DFT results

Calculations on weissbergite (TlSbS2) [P-1] (on the r2SCAN+rVV10 structure) with QSGW yield a calculated lowest direct bandgap of 2.45 eV. In experiments on it, the smallest direct gap is 1.69 eV (300 K, reflectivity).
With r²SCAN+rVV10, we obtain for Fr2GeP2 [Ibam] a calculated lowest direct bandgap of 1.73 eV, a calculated band gap including spin-orbit coupling of 1.28 eV and a calculated minimum direct band gap with spin-orbit coupling of 1.73 eV.
Calculations on Cs2CePuSe4 [P2/m] with HSE yield a calculated lowest direct bandgap of 2.47 eV.
With HSE06+D3, we obtain for zinc-blende CdSe [F-43m] a calculated lowest direct bandgap of 1.58 eV, a calculated band gap including spin-orbit coupling of 1.45 eV, a ρ_calc of 5.73 g cm⁻³ and a decomposition energy (negative if stable) of -348 meV per atom. Measurements on CdSe (F-43m) find a band gap of 1.7 eV (sphalerite, 300 K, direct), a band gap of 1.7 eV (zincblende, 300 K) and a density of 5.74 g/cm³ (zincblende, 300 K).